Simulation summary

DD-RSH-CAM predicts that Tiᵢ in normal spinel Mg₂TiO₄ (space group Fd3̄m) (remark: further charges may be stable) has a transition level above valence band (+4/+2) of 4.07 eV, a transition level below conduction band (+4/+2) of 4.23 eV, a transition level above valence band (+2/-1) of 5.40 eV and a transition level below conduction band (+2/-1) of 2.90 eV. r2SCAN with HSE06 band edges predicts that N_S in Ag₂MgGeS₄ (space group I4̄) has a transition level above valence band (0/-1) of 0.91 eV and a transition level below conduction band (0/-1) of 1.51 eV. r2SCAN with HSE06 band edges predicts that Caᵢ in brownmillerite Ca₂Al₂O₅ (remark: further charges may be stable) has a transition level above valence band (+2/0) of 4.52 eV and a transition level below conduction band (+2/0) of 0.78 eV. r2SCAN with HSE06 band edges gives Th_Rb in Rb₄ThMo₄O₁₆ (space group C2/c) (8f site, fractional coordinates 0.11, 0.25, 0.21) (remark: further charges may be stable) a transition level above valence band (+3/+2) of 3.61 eV, a transition level below conduction band (+3/+2) of 1.54 eV, a transition level above valence band (+2/+1) of 3.76 eV, a transition level below conduction band (+2/+1) of 1.38 eV, a transition level above valence band (+1/0) of 4.33 eV and a transition level below conduction band (+1/0) of 0.82 eV. DFT-HSE06 gives Fe_Mg in ordered Mg₀.₅Zn₀.₅O (space group Pmc2₁) a transition level above valence band (+1/0) of 2.92 eV and a transition level below conduction band (+1/0) of 0.94 eV. DFT-HSE06 predicts that Ba on Na's site in NaBa4Sb3O12 (space group Im-3m) (remark: further charges may be stable) has a transition level above valence band (+1/0) of 3.58 eV and a transition level below conduction band (+1/0) of 0.00 eV. r2SCAN with HSE06 band edges predicts that Nᵢ in chalcopyrite BeSiN₂ (remark: further charges may be stable) has a transition level above valence band (0/-1) of 3.81 eV and a transition level below conduction band (0/-1) of 1.05 eV. DFT-HSE06 gives Cl_S in RbNaS (space group P4/nmm) (remark: further charges may be stable) a transition level above valence band (+1/0) of 3.39 eV and a transition level below conduction band (+1/0) of 0.08 eV. DFT-HSE06 predicts that O_N in La₂GaN₃ (space group C2/c) (8f site, fractional coordinates 0.17, 0.32, 0.37) (remark: further charges may be stable) has a transition level above valence band (+1/-1) of 2.52 eV and a transition level below conduction band (+1/-1) of 0.10 eV. DFT-HSE06 predicts that N_O in Rb₂Na₃ReO₆ (space group C2/m) (Wyckoff position 8j (0.22, 0.37, 0.7)) has a transition level above valence band (0/-1) of 2.13 eV and a transition level below conduction band (0/-1) of 1.41 eV. r2SCAN with HSE06 band edges gives Sc_Y in YScO₃ (space group P6₃cm) (Wyckoff site 4b, x = 1/3, y = 2/3, z = 0.04) a transition level above valence band (+1/0) of 0.66 eV and a transition level below conduction band (+1/0) of 4.22 eV. DFT-r2SCAN predicts that B_Si in HfSiO glass (atomic ratio Hf:Si:O = 16.7:16.7:66.7) (average over sites) (remark: the same calculation in HSE06 failed its lab check; a learned potential made the glass) has a transition level above valence band (0/-1) of 0.59 eV. DFT-HSE06 predicts that Zn_Na in ordered Rb₀.₅Na₀.₅ZnP (space group P3̄m1) (remark: further charges may be stable) has a transition level above valence band (+1/-1) of 1.09 eV and a transition level below conduction band (+1/-1) of 0.53 eV. DFT-HSE06 predicts that Mo on Hf's site in HfO2 (space group Pca21) has a transition level above valence band (-1/-2) of 5.30 eV, a transition level below conduction band (-1/-2) of 0.78 eV, a transition level above valence band (-2/-3) of 5.42 eV, a transition level below conduction band (-2/-3) of 0.66 eV, a transition level above valence band (-3/-4) of 5.46 eV and a transition level below conduction band (-3/-4) of 0.62 eV. DFT-HSE06 predicts that Zr_Y in Y₄Si₂O₇S₃ (space group I4₁/amd) (16g (0.17, 0.42, 0.88)) (remark: further charges may be stable) has a transition level above valence band (+1/0) of 2.74 eV, a transition level below conduction band (+1/0) of 0.79 eV, a transition level above valence band (0/-1) of 3.32 eV and a transition level below conduction band (0/-1) of 0.21 eV. DD-RSH-CAM predicts that Vac_As in ordered ZnSiAs₁.₅P₀.₅ (space group C2) (Wyckoff 4c, x = 0.25, y = 0.76, z = 0.26) has a transition level above valence band (+1/0) of 0.64 eV, a transition level below conduction band (+1/0) of 1.16 eV, a transition level above valence band (0/-1) of 0.72 eV and a transition level below conduction band (0/-1) of 1.07 eV.